DFT results

- cubic HgGa2O4 in Fd-3m, compare: mixture: RPBE RPBE band gap 0.53 eV